Formula & Symmetry & Theory & Remark & Result \\
\hline
wurtzite boron phosphide & P63mc, No. 186 & r2SCAN meta-GGA & - & unit cell volume (Z = 2) 46.72 Å³ \\
CoCuSn2 & P-3m1, No. 164 & PET-OMat-S (machine-learned potential) & - & unit cell volume 72.39 Å³; number of atoms in the cell 4 \\
NaCl-type indium antimonide & - & MS2 & - & unit cell volume (Z = 4) 218.2 Å³ \\
LaIr3B2 & P6/mmm & r2SCAN+rVV10 & - & unit cell volume (6 atoms) 82.62 Å³ \\
Li2AuP & P63/mmc, No. 194 & PET-OMat-S (machine-learned potential) & - & unit cell volume (Z = 2) 123.4 Å³ \\
SiGe & P63/mmc, No. 194 & GGA-PBEsol & - & unit cell volume 70.55 Å³; number of formula units Z 2 \\
ZrTiNi2Cu2In2 & P-4m2, No. 115 & r2SCAN meta-GGA & - & unit cell volume (8 atoms) 120.8 Å³ \\
Tl2TiCl2Br4 & C2/m & PET-MAD-S 1.6 (machine-learned potential) & - & unit cell volume (Z = 2) 532.9 Å³ \\
wurtzite zinc telluride & P63mc, No. 186 & CHGNet 0.3.0 (machine-learned potential) & - & unit cell volume 118.5 Å³; number of formula units Z 2; volume per atom 29.64 Å³ \\
ordered PdGe0.25Si0.75 & Pm, No. 6 & PET-OMat-S (machine-learned potential) & - & unit cell volume 123.7 Å³; number of atoms in the cell 8 \\
ZrRhCu & Cmcm, No. 63 & r2SCAN meta-GGA & - & unit cell volume (Z = 4) 193.2 Å³; volume per atom 16.10 Å³ \\
KAgMnBr5 & C2/c, No. 15 & r2SCAN+U+rVV10 & - & unit cell volume 992.6 Å³; number of formula units Z 4 \\
Ga3P2As & Imm2, No. 44 & r2SCAN meta-GGA & - & unit cell volume 252.5 Å³; number of atoms in the cell 12 \\
SnSi3C4 & P3m1, No. 156 & PET-OMAD-S (machine-learned potential) & - & unit cell volume 93.44 Å³; number of formula units Z 1 \\
Ga2Te3 & Imm2 & GGA-PBEsol & - & unit cell volume 304.4 Å³; number of formula units Z 2 \\
In2Al2NAs3 & Amm2 & PET-OMat-S (machine-learned potential) & - & unit cell volume (Z = 2) 360.2 Å³; volume per atom 22.51 Å³ \\
PaAl3 & R-3m, No. 166 & r2SCAN meta-GGA & - & unit cell volume (hexagonal axes) 701.6 Å³; number of formula units Z 9; volume per atom 19.49 Å³ \\
ZrZn2Al5 & P-1, No. 2 & r2SCAN meta-GGA & - & unit cell volume 135.1 Å³; number of atoms in the cell 8 \\
HfWRuC & P-6m2, No. 187 & HSE06 hybrid DFT & - & unit cell volume (Z = 2) 109.3 Å³; volume per atom 13.67 Å³ \\
Pb4ZnS4Te & Imm2, No. 44 & GGA-PBEsol & - & unit cell volume 648.8 Å³; number of atoms in the cell 20; volume per atom 32.44 Å³ \\
Ba4BiP3O10 & P1, No. 1 & r2SCAN meta-GGA & doubtful: this method may have relaxed the cell to another structure than the given one & unit cell volume 318.2 Å³; number of atoms in the cell 18 \\
Mn2UPuO8 & Cmmm & r2SCAN+U & - & unit cell volume 303.1 Å³; number of formula units Z 2 \\
SrGe2Cl6 & C2/m, No. 12 & SCAN+rVV10 & - & unit cell volume 471.9 Å³; number of atoms in the cell 18 \\
Pb2SnS3 & I4/mmm, No. 139 & r2SCAN meta-GGA & - & unit cell volume (12 atoms) 312.0 Å³ \\
InTiNbO6 & P42nm & HSE06 hybrid DFT & - & unit cell volume (Z = 2) 207.4 Å³ \\
Cs2Mg2Se2S & I4/mmm, No. 139 & HSE06 hybrid DFT & - & unit cell volume 423.5 Å³; number of formula units Z 2 \\
Sc3NiAl3Ge2 & P-62m, No. 189 & r2SCAN meta-GGA & - & unit cell volume 151.5 Å³; number of formula units Z 1 \\
Cs3AuGe4 & Pmmn & r2SCAN meta-GGA & - & unit cell volume (Z = 2) 587.9 Å³ \\
BiNi2O4 & Fd-3m & r2SCAN meta-GGA & - & unit cell volume 668.6 Å³; number of atoms in the cell 56 \\
Al2SiO4(OH)2 & Pnma, No. 62 & rev-vdW-DF2 & - & unit cell volume 362.1 Å³; number of atoms in the cell 44 \\
CaAl3 & Cmcm, No. 63 & r2SCAN meta-GGA & - & unit cell volume (Z = 4) 352.3 Å³ \\
Ti4CuTe8 & F-43m, No. 216 & HSE06 hybrid DFT & - & unit cell volume (52 atoms) 1401 Å³; volume per atom 26.94 Å³ \\